First-principles data

Within DFT (PBEsol), tetragonal Al5 As4 P1 (space group I-4m2, #119) is found to have a volume of the unit cell of 446.8 Å³ and a number of formula units Z of 2.
Within DFT (r2SCAN), rhombohedral Ce1 Fr1 O7 V2 (space group R3m, #160) is found to have a volume of the unit cell (hexagonal axes, Z = 3) of 709.2 Å³ and a volume per atom of 21.49 Å³.
Within DFT (r2SCAN), cubic B1 Lu1 (space group Fm-3m, #225) is found to have a volume of the unit cell (8 atoms) of 137.1 Å³.
Hf2TaN (space group Cmmm) was studied in hybrid DFT (HSE06), where its volume of the unit cell equals 129.8 Å³, its number of formula units Z equals 2 and its volume per atom equals 16.22 Å³.
trigonal Co5 Fe3 (space group P3m1, #156) was studied in DFT (r2SCAN) (remark: doubtful), where its volume of the unit cell equals 89.72 Å³, its number of formula units Z equals 1 and its volume per atom equals 11.22 Å³.
cubic Ag1 Li1 Te1 (space group F-43m, #216) was studied in DFT (r2SCAN), where its volume of the unit cell (12 atoms) equals 287.9 Å³ and its volume per atom equals 23.99 Å³.
tetragonal Ir1 N1 Sr1 (space group P4/mmm, #123) was studied in rev-vdW-DF2, where its volume of the unit cell (3 atoms) equals 56.40 Å³.
A15 V3As was studied in DFT (LDA), where its volume of the unit cell (8 atoms) equals 99.46 Å³ and its volume per atom equals 12.43 Å³.
rhombohedral Ga1 O12 Sc6 Y1 (space group R-3, #148) was studied in DFT (r2SCAN), where its volume of the unit cell (hexagonal axes) equals 721.1 Å³ and its number of formula units Z equals 3.
Within DFT (PBEsol), hexagonal C1 Hf1 Mn1 (space group P-62m, #189) is found to have a volume of the unit cell of 98.81 Å³ and a number of formula units Z of 3.
Within rigid-ion Morse (force field), orthorhombic BaTiO3 (BTO) (space group Amm2, #38) (remark: doubtful) is found to have a volume of the unit cell of 128.2 Å³ and a number of atoms in the cell of 10.
Within WC, BiCrO3 (space group R-3c) (remark: not the ground state) is found to have a volume of the unit cell (hexagonal axes, 30 atoms) of 345.7 Å³.
Within DFT (PBEsol), trigonal Ag5 Pt1 (space group P-3m1, #164) is found to have a volume of the unit cell (6 atoms) of 97.24 Å³ and a volume per atom of 16.21 Å³.
Within DFT (PBEsol), tetragonal O5 Sn1 W1 (space group I4mm, #107) is found to have a volume of the unit cell of 261.6 Å³ and a number of formula units Z of 2.
triclinic Ag2 Ni3 O9 Te2 (space group P1, #1) was studied in r2SCAN+U, where its volume of the unit cell equals 200.6 Å³ and its number of atoms in the cell equals 16.
monoclinic Pt3 S3 Se1 Te4 Ti1 (space group Cm, #8) was studied in r2SCAN+D3(BJ), where its volume of the unit cell (24 atoms) equals 550.0 Å³.